Simulation summary

We ran DFT-PBEsol on Pb4HfZrSn2O12 (Amm2) and found that its unit-cell volume is 559.6 Å³ and its number of formula units Z is 2. We ran DFT (LDA) on ZnSiO3 (R32, #155) and found that its unit-cell volume (hexagonal axes) is 260.4 Å³ and its number of atoms in the cell is 30. We ran MACE-MPA-0 (a learned potential that was trained on PBE), at its own relaxed structure and not DFT's on bismuthinite (Bi2S3) (Pnma) and found that its unit-cell volume is 528.4 Å³, its number of formula units Z is 4 and its volume per atom is 26.42 Å³. When Nb3Te4 (P63/m, #176) is calculated with vdW-DF3-opt2, the unit-cell volume (Z = 2) is 362.3 Å³. When Hf3In (P63/mmc, #194) is calculated with optB86b-vdW, the unit-cell volume (8 atoms) is 170.6 Å³. When Ti2IrAg (P4/mmm) is calculated with DFT-r2SCAN, the unit-cell volume (4 atoms) is 63.27 Å³. We ran r2SCAN+rVV10 on AgCaTeF (P4/nmm) and found that its unit-cell volume is 163.5 Å³, its number of formula units Z is 2 and its volume per atom is 20.44 Å³. When sinoite (Si2N2O) is calculated with DFT-PBEsol, the unit-cell volume (Z = 4) is 240.0 Å³.